Task: estimate the r2SCAN result for HfRhSi2 in Pnma.
Answer: mean interband ε″ (800–2500 nm) 23